Computed values

compound & space group & functional & remark & net moment [μB/formula unit] \\
\hline
Na2LiI3 & Cmc21 & r²SCAN+rVV10 & - & 0.00 \\
Ca2YMg3 & P4/mmm & r2SCAN & - & 0.34 \\
Cs$_3$NiO$_2$(SeO$_3$) & #2 & r²SCAN+U & - & 0.00 \\
PrRu2Ga2B & P4/mmm & PBE & 4f moments left out & 0.00 \\
Mg$_2$CdZn$_2$Se$_5$ & #44 & r²SCAN+rVV10 & - & 0.00 \\
ScBrCl & #186 & r²SCAN+rVV10 & the magnetic order is undecided & 0.00 \\
Cs$_2$TiW$_3$O$_{12}$ & #8 & HSE06 & - & 0.00 \\
KAg3O2 & R-3m & r2SCAN & - & 0.00 \\
Li$_{17}$Sn$_2$Ge & #166 & r2SCAN & - & 0.00 \\
Na2MnTe2 & P3m1 & r2SCAN & - & 0.00 \\
vulcanite (copper(II) telluride) & #59 & PBEsol & - & 0.00 \\
KCo$_4$F$_{13}$ & #82 & PBE+U & - & 0.00 \\